| crystal | symmetry | theory | remark | result |
|---|---|---|---|---|
| monoclinic GeO₈Pb₂Si | C2/m | r²SCAN | doubtful | conventional cell volume 268.4 Å³; number of atoms in the cell 24 |
| wurtzite aluminum nitride | - | DFT-LDA | - | conventional cell volume (4 atoms) 41.08 Å³; volume per atom 10.27 Å³ |
| monoclinic Ni₂O₅Rb₂ | C2 | r2SCAN+U | - | conventional cell volume (18 atoms) 306.0 Å³ |
| B1 scandium nitride | - | BLYP | - | conventional cell volume 94.48 Å³; number of formula units Z 4 |
| tetragonal Ag₂KPS₄ | I4̄2m | r2SCAN+D3(BJ) | - | conventional cell volume (16 atoms) 351.4 Å³; volume per atom 21.96 Å³ |
| trigonal CrInO₆W | P3̄1c | r2SCAN+U | - | conventional cell volume (Z = 2) 204.5 Å³ |
| tetragonal BBa₂Br₂Pt₂ | I4/mmm | r²SCAN | - | conventional cell volume 366.1 Å³; number of atoms in the cell 14 |
| monoclinic BiBrCaO₂ | P2₁/m | r²SCAN | - | conventional cell volume 210.8 Å³; number of formula units Z 2 |
| tetragonal Mg₂Pt₄Si₃Zn | P4̄m2 | r²SCAN | - | conventional cell volume 164.0 Å³; number of formula units Z 1; volume per atom 16.40 Å³ |
| monoclinic Ba₆IrO₂ | C2/c | r²SCAN | - | conventional cell volume 1597 Å³; number of formula units Z 4 |
| CsRb3K2F6 | C2/m | r²SCAN | - | conventional cell volume 527.8 Å³; number of atoms in the cell 24 |
| monoclinic Ir₃Si₂ | C2/m | vdW-DF3-opt2 | - | conventional cell volume (10 atoms) 143.0 Å³ |